1. TlTaSe2 in P63/mmc: DFT (PBEsol) total spin moment per formula unit 0.00 μB
2. CoFeB in Fmmm: r2SCAN meta-GGA total spin moment per formula unit 3.65 μB
3. PdHf$_{15}$Si$_{16}$ in Cm: r2SCAN meta-GGA total spin moment per formula unit 0.00 μB
4. CuLi$_{2}$P in F$\bar{4}$3m: r2SCAN meta-GGA total spin moment per formula unit 0.00 μB
5. MnCuSrTe$_{3}$ in P2$_{1}$/m: r2SCAN+rVV10 total spin moment per formula unit 4.13 μB
6. VAgSrTe$_{3}$ in P2$_{1}$/m: mBEEF total spin moment per formula unit 2.03 μB
7. BiLi$_{2}$SbO$_{6}$ in P222$_{1}$: r2SCAN meta-GGA total spin moment per formula unit 0.00 μB
8. IrMgCa$_{4}$ in F$\bar{4}$3m: r2SCAN meta-GGA total spin moment per formula unit 0.00 μB
9. UCsO$_{3}$ in Pm$\bar{3}$m: r2SCAN meta-GGA total spin moment per formula unit 0.00 μB
10. orthorhombic dinickel silicide: r2SCAN meta-GGA total spin moment per formula unit 0.00 μB
11. BiFeBr in Pmn2$_{1}$: DFT (PBE) (remark: another spin order may be lower) total spin moment per formula unit 2.20 μB
12. Zn$_{4}$MgY$_{3}$ in R$\bar{3}$m: r2SCAN meta-GGA total spin moment per formula unit 0.00 μB